Simulation summary

When Y2Co3Ru3B4 (space group P2/m) is calculated with r2SCAN, the elastic constant (C11) is 362 GPa, the elastic constant (C12) is 121 GPa, the elastic constant (C13) is 142 GPa, the elastic constant (C22) is 378 GPa, the elastic constant (C23) is 131 GPa and the elastic constant (C33) is 368 GPa. When PtAs (space group P-3m1) is calculated with r2SCAN, the elastic constant (C11) is 192 GPa, the elastic constant (C12) is 123 GPa, the elastic constant (C13) is 102 GPa, the elastic constant (C33) is 161 GPa, the elastic constant (C44) is 39.5 GPa and the elastic constant (C14) is 17.7 GPa. When LaInB12 (space group Fm-3m) is calculated with r2SCAN, the elastic constant (C11) is 393 GPa, the elastic constant (C12) is 33.4 GPa and the elastic constant (C44) is 78.7 GPa. When Ba2RhBi6 (space group P-3m1) is calculated with r²SCAN+rVV10, the elastic constant (C11) is 58.8 GPa, the elastic constant (C12) is 33.7 GPa, the elastic constant (C13) is 41.6 GPa, the elastic constant (C33) is 75.5 GPa, the elastic constant (C44) is 11.6 GPa and the elastic constant (C14) is 3.3 GPa. We ran r²SCAN+rVV10 on Sr8Bi5I (space group I-4) and found that its elastic constant (C11) is 64.9 GPa, its elastic constant (C12) is 14.0 GPa, its elastic constant (C13) is 13.5 GPa, its elastic constant (C33) is 65.8 GPa, its elastic constant (C44) is 16.0 GPa and its elastic constant (C66) is 16.4 GPa. When LiCo2Ge (space group Fm-3m) is calculated with r2SCAN, the elastic constant (C11) is 233 GPa, the elastic constant (C12) is 79.4 GPa and the elastic constant (C44) is 130 GPa. We ran r2SCAN on La6CoPd2 (space group P21/c) and found that its elastic constant (C44) is 10.6 GPa, its elastic constant (C55) is 9.2 GPa, its elastic constant (C66) is 13.0 GPa, its elastic constant (C15) is -4.0 GPa, its elastic constant (C25) is -0.9 GPa and its elastic constant (C35) is 1.1 GPa. When C12H24Ca2CoN6O24 (space group P-1) is calculated with r²SCAN+U+rVV10, the elastic constant (C44) is 11.3 GPa, the elastic constant (C55) is 15.2 GPa, the elastic constant (C66) is 15.2 GPa, the elastic constant (C14) is -2.2 GPa, the elastic constant (C15) is -0.8 GPa and the elastic constant (C16) is 6.9 GPa. We ran r²SCAN+rVV10 on Ba3Pt2Bi4 (space group C2/m) and found that its elastic constant (C44) is 8.6 GPa, its elastic constant (C55) is 24.2 GPa, its elastic constant (C66) is 22.6 GPa, its elastic constant (C15) is -4.0 GPa, its elastic constant (C25) is -18.1 GPa and its elastic constant (C35) is -16.1 GPa. When Cu2CdSiTe2S2 (space group C2) is calculated with r2SCAN, the elastic constant (C44) is 36.4 GPa, the elastic constant (C55) is 24.5 GPa, the elastic constant (C66) is 37.6 GPa, the elastic constant (C15) is -12.3 GPa, the elastic constant (C25) is 1.8 GPa and the elastic constant (C35) is 7.9 GPa. When Cu7Ag (space group Pmmm) is calculated with r2SCAN, the elastic constant (C11) is 225 GPa, the elastic constant (C12) is 143 GPa, the elastic constant (C13) is 96.5 GPa, the elastic constant (C22) is 168 GPa, the elastic constant (C23) is 142 GPa and the elastic constant (C33) is 201 GPa. We ran r2SCAN on La2Fe9Al (space group Cmmm) and found that its elastic constant (C44) is 60.0 GPa, its elastic constant (C55) is 61.5 GPa and its elastic constant (C66) is 34.1 GPa. When Sc8N5 (space group R-3m) is calculated with r2SCAN, the elastic constant (C11) is 292 GPa, the elastic constant (C12) is 73.5 GPa, the elastic constant (C13) is 40.7 GPa, the elastic constant (C33) is 228 GPa, the elastic constant (C44) is 37.4 GPa and the elastic constant (C14) is -16.3 GPa. We ran r2SCAN on Han purple (BaCuSi2O6) (space group I4/mmm) and found that its elastic constant (C11) is 235 GPa, its elastic constant (C12) is 83.1 GPa, its elastic constant (C13) is 35.6 GPa, its elastic constant (C33) is 92.3 GPa, its elastic constant (C44) is 11.0 GPa and its elastic constant (C66) is 51.5 GPa. When Y2ScInN (space group P4/mmm) is calculated with r2SCAN, the elastic constant (C11) is 197 GPa, the elastic constant (C12) is 35.7 GPa, the elastic constant (C13) is 56.5 GPa, the elastic constant (C33) is 184 GPa, the elastic constant (C44) is 80.7 GPa and the elastic constant (C66) is 62.0 GPa. We ran r2SCAN on Ca6PtAu (space group Amm2) and found that its elastic constant (C11) is 47.8 GPa, its elastic constant (C12) is 23.7 GPa, its elastic constant (C13) is 14.8 GPa, its elastic constant (C22) is 49.9 GPa, its elastic constant (C23) is 24.8 GPa and its elastic constant (C33) is 35.2 GPa. When PrPtF7 (space group P21/c) is calculated with r2SCAN, the elastic constant (C44) is 49.8 GPa, the elastic constant (C55) is 41.2 GPa, the elastic constant (C66) is 32.0 GPa, the elastic constant (C15) is 22.4 GPa, the elastic constant (C25) is -13.1 GPa and the elastic constant (C35) is 3.0 GPa. When MnNi3 (space group R-3m) is calculated with r2SCAN, the elastic constant (C11) is 319 GPa, the elastic constant (C12) is 142 GPa, the elastic constant (C13) is 93.7 GPa, the elastic constant (C33) is 383 GPa, the elastic constant (C44) is 76.6 GPa and the elastic constant (C14) is -12.1 GPa. When Pt2VGe (space group Pmma) is calculated with r2SCAN, the elastic constant (C11) is 347 GPa, the elastic constant (C12) is 101 GPa, the elastic constant (C13) is 186 GPa, the elastic constant (C22) is 265 GPa, the elastic constant (C23) is 100 GPa and the elastic constant (C33) is 290 GPa. We ran r2SCAN on ordered Cs1.5K0.5ZnSn (space group Pm) and found that its elastic constant (C44) is 12.0 GPa, its elastic constant (C55) is 6.9 GPa, its elastic constant (C66) is 4.4 GPa, its elastic constant (C15) is -3.6 GPa, its elastic constant (C25) is 3.1 GPa and its elastic constant (C35) is 1.5 GPa. When Ca2AuZn4Ge3 (space group P-4m2) is calculated with r2SCAN, the elastic constant (C11) is 123 GPa, the elastic constant (C12) is 34.1 GPa, the elastic constant (C13) is 52.8 GPa, the elastic constant (C33) is 146 GPa, the elastic constant (C44) is 29.0 GPa and the elastic constant (C66) is 27.1 GPa. We ran r²SCAN+U on Ca15NiIr4O24 (space group P2) and found that its elastic constant (C44) is 63.8 GPa, its elastic constant (C55) is 59.1 GPa, its elastic constant (C66) is 30.3 GPa, its elastic constant (C15) is 25.6 GPa, its elastic constant (C25) is -17.1 GPa and its elastic constant (C35) is 29.7 GPa. We ran r2SCAN on Sr7Y6SeF30 (space group R-3) and found that its elastic constant (C11) is 166 GPa, its elastic constant (C12) is 65.5 GPa, its elastic constant (C13) is 55.2 GPa, its elastic constant (C33) is 160 GPa, its elastic constant (C44) is 41.8 GPa and its elastic constant (C14) is -5.2 GPa. When LiSbO3 (space group Pnna) is calculated with r2SCAN, the elastic constant (C44) is 87.6 GPa, the elastic constant (C55) is 80.1 GPa and the elastic constant (C66) is 49.2 GPa. When Pd4Zn (space group R-3m) is calculated with r2SCAN, the elastic constant (C11) is 255 GPa, the elastic constant (C12) is 125 GPa, the elastic constant (C13) is 121 GPa, the elastic constant (C33) is 299 GPa, the elastic constant (C44) is 52.5 GPa and the elastic constant (C14) is -25.3 GPa. When TlGa(SeO4)2 (space group C2/m) is calculated with r2SCAN, the elastic constant (C44) is 15.9 GPa, the elastic constant (C55) is 16.1 GPa, the elastic constant (C66) is 24.3 GPa, the elastic constant (C15) is -9.9 GPa, the elastic constant (C25) is -3.7 GPa and the elastic constant (C35) is -7.5 GPa. We ran r²SCAN+U on La2FeCrO6 (space group P21/c) and found that its elastic constant (C46) is 2.2 GPa. When LaAuTeS (space group R-3m) is calculated with r²SCAN+rVV10, the elastic constant (C11) is 105 GPa, the elastic constant (C12) is 68.8 GPa, the elastic constant (C13) is 26.8 GPa, the elastic constant (C33) is 41.3 GPa, the elastic constant (C44) is 5.2 GPa and the elastic constant (C14) is 0.0 GPa. We ran r²SCAN+rVV10 on Rb2GeOSe2 (space group C2/m) (remark: elastically unstable) and found that its elastic constant (C46) is -4.9 GPa. When Nd2S3 (space group Pnma) is calculated with r2SCAN, the elastic constant (C44) is 38.6 GPa, the elastic constant (C55) is 41.2 GPa and the elastic constant (C66) is 44.7 GPa. We ran r2SCAN on La2Ag4InAl3 (space group P-4m2) and found that its elastic constant (C11) is 118 GPa, its elastic constant (C12) is 49.0 GPa, its elastic constant (C13) is 68.7 GPa, its elastic constant (C33) is 108 GPa, its elastic constant (C44) is 40.0 GPa and its elastic constant (C66) is 28.4 GPa. When Na4MoO2N2 (space group P-1) is calculated with r2SCAN, the elastic constant (C11) is 102 GPa, the elastic constant (C12) is 30.9 GPa, the elastic constant (C13) is 36.9 GPa, the elastic constant (C22) is 104 GPa, the elastic constant (C23) is 30.8 GPa and the elastic constant (C33) is 87.5 GPa.